Computed values

| Formula | Space group | Case | Functional | Remark | Result |
|---|---|---|---|---|---|
| cubic YMgPtAu | #216 | - | DFT (r2SCAN) | - | L* value 82; CIE 1976 a* coordinate 4; b* coordinate in CIELAB colour space 20; CIELAB chroma C* 20 |
| cubic YMg(110) contact on TiO2(100) (P4_2/mnm) | - | - | r2SCAN+rVV10 with HSE06 band edges | this method failed a lab check: a barrier's change between two metals on one substrate | electron Schottky barrier 0.46 eV; hole Schottky barrier 2.92 eV |
| orthorhombic Sc4SiS2 | #63 | (131)-oriented surface | DFT (r2SCAN) | - | specific surface energy 1.09 J/m² |
| hexagonal Mg2NiAl3 | #194 | - | DFT (PBEsol) | - | lowest optical phonon frequency at Γ (imaginary shown as negative) 115.2 cm^-1; basal-plane resistivity due to electron-phonon scattering at 300 K 10.37 μΩ·cm; phonon-limited resistivity along the c axis at 300 K 14.94 μΩ·cm; electron-phonon coupling strength λ 0.295; mean free path le of conduction electrons at 300 K 13.08 nm |
| cubic RbCdF3 | Pm-3m | - | evGW0@r2SCAN | - | theoretical minimum vertical band gap 8.574 eV; median of the energy distribution of optical transitions 18.56 eV |
| monoclinic Nb2O5 (niobium(V) oxide) | #5 | - | DFT (r2SCAN) | - | E(VB) − E(VB−1) 0.94 eV |
| tetragonal NaMgAs(001) deposited on rhombohedral GeSb2Te4(0001) | - | - | r2SCAN+rVV10 | - | work of separation 0.32 J/m²; shortest interatomic distance across the interface 3.14 Å |
| orthorhombic CaSc4O6 | #63 | - | DFT (r2SCAN) | - | magnetic moment 0.00 μB/atom |
| monoclinic Cs2Er2HfTe6 | #12 | - | r2SCAN+rVV10 | - | n-type DOS effective mass 0.95 m0; NC (300 K) 2.3e+19 cm⁻³; energy difference between the first and second conduction bands 0.24 eV; hole effective mass 0.45 m0; mh* (DOS) 1.2 m0; valence-band effective DOS at 300 K 3.2e+19 cm⁻³ |
| monoclinic YAl7N8 | #8 | p-type conduction | r2SCAN + SOC | The holes are so heavy that they may hop rather than move in bands, which the calculation assumes | absolute Seebeck coefficient S(T = 300 K) at doping level N = 1e+18 cm⁻³ 743 uV/K; absolute Seebeck coefficient S(T = 300 K) at doping level N = 1e+19 cm⁻³ 545 uV/K; absolute Seebeck coefficient S(T = 300 K) at doping level N = 1e+20 cm⁻³ 348 uV/K; absolute Seebeck coefficient S(T = 300 K) at doping level N = 1e+21 cm⁻³ 157 uV/K |
| tetragonal LiBS2 (lithium metathioborate) | #122 | - | SevenNet-0+D3(BJ) (machine-learned potential) | - | lowest optical phonon frequency at Γ (imaginary shown as negative) 117.0 cm^-1 |
| orthorhombic Y3GeS2 | #71 | - | DFT (r2SCAN) | - | ratio of the second-largest to the largest principal plasma energy 0.92; solar absorption efficiency of a flat surface 60 %; visible light transmittance of a film 10 nm thick 49 %; Q_LSP (−ε′/ε″) at 633 nm 0.00; reflectivity R(λ = 633 nm) 30 %; ΔR between polarizations at 633 nm 3 points |